Computed values

crystal, symmetry, functional, remark, result
In5 P3 Te3, Pmm2, r2SCAN+rVV10, -, total magnetic moment 0.00 μB/formula unit
Eu1 O8 Rb1 S2, C2/c, r2SCAN, -, magnetic moment 6.0 μB/formula unit
In3AlN4, Pmn21, r2SCAN, -, total magnetic moment 0.00 μB per formula unit
Re1 S4 Zr1, P-6m2, LDA (VWN), -, net magnetic moment 0.00 μB/formula unit
Cu1 Nb1 Se4 Tl2, Fddd, r2SCAN+rVV10, -, total moment μ_tot 0.00 μB per formula unit
La1 Rh1 Te1, P63mc, r2SCANh, -, total spin moment 0.00 μB/formula unit
As2 Ge1 S6, R3, r2SCAN+rVV10, -, magnetic moment per formula unit 0.00 μB
NbOCl2, P2/c, r2SCAN, -, magnetic moment per formula unit 0.00 μB
Au2 K4 Pt1, I-42d, r2SCAN, -, total magnetic moment 0.00 μB per formula unit
Fe4 Mg1 Ti3, R-3m, v2-sregTM, doubtful; another spin order may be lower, magnetic moment 1.79 μB per formula unit
Cd1 Dy1 Ga1, P-62m, r2SCAN, 4f moments left out, total magnetic moment 0.00 μB per formula unit
S5 W2, C2/c, r2SCAN+rVV10, -, magnetic moment per formula unit 0.00 μB
Re1 Si2 W2, P4/mbm, r2SCAN, -, magnetic moment 0.00 μB/formula unit
1T-vanadium disulfide, -, r2SCAN+D4, the magnetic order is undecided, magnetic moment per formula unit 1.00 μB
O1 Sn2 Ti6, P-3m1, r2SCAN, the magnetic order is undecided, total magnetic moment 0.00 μB per formula unit
Mg1 Mn2 Se4, Fd-3m, r2SCAN+rVV10, -, magnetic moment 8.00 μB/formula unit
Ba5 Ir4 O18 Sn1, P1, r2SCAN, the magnetic order is undecided, net moment per formula unit 4.00 μB
Sc2Be15Si2, R-3m, r2SCAN, -, net magnetic moment 0.00 μB per formula unit
Al1 Cu1 Se4 Si1, I-4, HSE06, -, magnetic moment per formula unit 0.00 μB
Ba4 Co1 S5, P4/mmm, r2SCAN, -, magnetic moment 0.00 μB per formula unit
B1 Mn1 Os2, R3m, r2SCAN, -, net magnetic moment 0.00 μB per formula unit
Mo1 O3 Y1, Pnma, r2SCAN+U, -, net magnetic moment 0.00 μB/formula unit
tin(II) chloride phosphate (Sn2(PO4)Cl), Cmcm, r2SCAN+rVV10, -, magnetic moment 0.00 μB/formula unit
Cl6 Pd1 Re1, R-3, r2SCAN+rVV10, -, magnetic moment 1.00 μB per formula unit